We ran r2SCAN+D3(BJ) on a hafnium-for-tin substitution (Hf_Sn) in triclinic TiSnSe4 (No. 2) (on 1 of 4 sublattice sites) and found that its substitution energy is -3.5 eV.
We ran r2SCAN on Na3Bi(BO3)(PO4) (P21/m) and found that its volume is 13 Å³/atom.
When rhombohedral Sc4AgAuGa2 (No. 166) is calculated with r2SCAN, the absorption of a small sphere in water (400 to 700 nm) is 17 μm²/μm³ and the absorption of a small sphere in water (700 to 1350 nm) is 8.0 μm²/μm³.
We ran r2SCAN on tetragonal SrPd2GaSn (No. 129) and found that its resistivity times mean free path along worst axis is 21.0 ×10⁻¹⁶ Ω m².
We ran r2SCAN on Ru3O8 (P21/c) and found that its energy of formation is -0.9 eV/atom.
We ran DD-RSH-CAM on the oxygen self-interstitial (O_i) in smithsonite (zinc carbonate) and found that its transition level above valence band (-1/-2) is 4.40 eV and its transition level below conduction band (-1/-2) is 3.80 eV.
When hexagonal CaSiTeO6 (No. 188) is calculated with HSE06, the lattice thermal conductivity along a at 300 K by the Boltzmann equation in HSE06 is 21.89 W/(m K), the lattice thermal conductivity along b at 300 K by the Boltzmann equation in HSE06 is 21.89 W/(m K), the lattice thermal conductivity along c at 300 K by the Boltzmann equation in HSE06 is 7.30 W/(m K), the free path beyond which half of the heat is carried at 300 K by the Boltzmann equation in HSE06 is 74.4 nm, the mean lattice thermal conductivity with one isotope of each element at 300 K by the Boltzmann equation in HSE06 is 17.43 W/(m K) and the share of the heat-carrying phonons' scattering that is by four-phonon collisions at 300 K by the Boltzmann equation in HSE06 is 3.4 %.
When rhombohedral Ga4C3 (No. 166) is calculated with r2SCAN, the lowest optical phonon at the zone centre (negative if imaginary) is 99.84 cm⁻¹.
We ran HSE06 on a (001)-oriented surface of monoclinic Mn2Ni4Zn3 (No. 12) (22.1 Å slab) and found that its net moment is 1.1 μB/atom.
When orthorhombic La2OTe2 (No. 72) is calculated with r2SCAN+rVV10, the distance to the next valence band is 0.08 eV.
When monoclinic K5As4 (No. 14) is calculated with PBEsol, the bulk modulus is 13 GPa.
When the aluminum–germanium complex (Al_Zr–Ge_Zr) in monoclinic zirconium dioxide is calculated with HSE06 (remark: shallow levels aren't counted), the lowest stable charge is -3 e.
When rhombohedral La2Rh3Ge (No. 166) (-4.5% (0001) biaxial strain, out-of-plane dimension fixed) is calculated with PBEsol, the lowest optical phonon at the zone centre (negative if imaginary) is 75.79 cm⁻¹.
We ran r2SCAN on tetragonal Mg2Pt4ZnSi3 (No. 115) and found that its unscreened plasma energy of free electrons is 4.44 eV, its least unscreened plasma energy over polarisations is 3.89 eV, its lowest plasmon is 19.03 eV, its plasmonic quality −ε1/ε2 at 633 nm is 0.46, its sunlight absorbed by an opaque piece is 35 % and its daylight through a 10 nm film is 27 %.
When tetragonal SrCa4Pd5 (No. 123) is calculated with r2SCAN, the electrons per atom (filled shells, Pd 4d) is 9.7 and the band centre from the Fermi level (filled shells, Pd 4d) is -2.58 eV.
We ran r2SCAN+U on the (21-30) surface of 2H-BaMnO3 (P63/mmc) (ending in O over O, Ba and O, from the bulk band edges) and found that its surface ionization energy is 5.8 eV.